Simulation summary

formula; symmetry; functional; result
MgZr2C; P6_3/mmc; r²SCAN; "partial DOS of Zr 4d states at EF per eV and Zr atom 0.98; partial DOS of C 2p states at EF per eV and C atom 0.15"
Rh6ZnAs4; P-6m2; r²SCAN; "partial DOS of Rh 4d states at EF per eV and Rh atom 0.48; partial DOS of Zn 3d states at EF per eV and Zn atom 0.005; partial DOS of As 4s states at EF per eV and As atom 0.059; partial DOS of As 4p states at EF per eV and As atom 0.20"
NiPtCuZn; F-43m; r²SCAN; "partial DOS of Ni 3d states at EF per eV and Ni atom 0.27; partial DOS of Pt 5d states at EF per eV and Pt atom 0.11; partial DOS of Cu 3d states at EF per eV and Cu atom 0.12; partial DOS of Zn 3d states at EF per eV and Zn atom 0.009"
CsHg2; Imma; r²SCAN; partial DOS of Hg 5d states at EF per eV and Hg atom 0.003